- Ca2ZnSnF8 in P2/m: DFT-r2SCAN electron effective mass m* 0.74 m_e
- Na2Sr3CeO6 in C2/m: r2SCAN shifted to the HSE06 gap RI (long-wavelength limit) 1.84, optical permittivity ε_opt 3.40, refractive index at 589 nm 1.88, optical anisotropy Δn in the long-wavelength limit 0.037, birefringence value (Δn) at λ = 589 nm 0.043, V_d 29
- La2Mn3Si5 in P-1: DFT-r2SCAN net spin moment 0.0 μ_B/atom
- Zr2Cr2Si2C in C2/m: DFT-r2SCAN (remark: The state that began with all its spins parallel has moments of quite other sizes, and lies 70 meV per spin above this order in r2SCAN, which is far less than in the model. So its spins don't follow the model, and none of these values can be relied on) T_ord (mean field) 840 K, Weiss temperature θ_W -478 K, largest spin-wave velocity 89 km/s
- TaNiAu2 in P4mm: DFT-r2SCAN volume per atom 16 A^3/atom
- LaNi2SnSb in P4/nmm: DFT-r2SCAN Sn 5s orbital occupancy per atom 1.4, normalized first moment of the occupied Sn 5s projected density of states about E_F -7.73 eV, Sn 5p orbital occupancy per atom 3.0, normalized first moment of the occupied Sn 5p projected density of states about E_F -2.68 eV, Sb 5s orbital occupancy per atom 1.6, normalized first moment of the occupied Sb 5s projected density of states about E_F -9.96 eV
- BaAgRhF6 in P312: DFT-r2SCAN maximum electronic contribution to the Pockels coefficient 0.88 pm/V
- Y2WCoSi2C in Cm: DFT-r2SCAN absorptive part of the interband relative permittivity at 3 eV 14, absorptive part of the interband relative permittivity at 5 eV 8.4
- (11-20)-oriented KScSe2 surface in R-3m, film thickness 3.9 Å: DFT (LDA) surface electron affinity 3.1 eV
- As2TeSeBr2 in Pm: rVV10 bulk modulus B_0 26 GPa
- MnSbSe3 in Pnma: DFT-HSE06 computed E_g (one spin channel) 1.92 eV
- Ba2Ni4CuSi4 in C2/m: DFT-r2SCAN unscreened Drude plasma energy 3.48 eV, lowest principal unscreened plasma frequency 2.10 eV, lowest volume plasmon energy E_p 12.32 eV, Q_LSP (−ε′/ε″) at 633 nm 0.18, solar absorptance α_s (opaque) 46 %, luminous transmittance of a 10 nm thick film 40 %